## non-crystalline Hf12.6Al11.5Si10.7La2.2O54.8N8.2
r2SCAN+rVV10 results
remark: a learned potential made the glass
Cahill-Pohl minimum thermal conductivity at room temperature: 1.0 W/(m K)
κ_min (Cahill-Pohl, high-T limit): 1.2 W/(m K)
speed of sound (longitudinal): 5.55 km/s
shear-wave velocity V_S: 3.04 km/s

## amorphous Ge46Te54 oxide
r2SCAN+rVV10 results
remark: a learned potential made the glass
Cahill-Pohl minimum thermal conductivity at room temperature: 0.64 W/(m K)
κ_min (Cahill-Pohl, high-T limit): 0.67 W/(m K)
speed of sound (longitudinal): 3.44 km/s
shear-wave velocity V_S: 1.95 km/s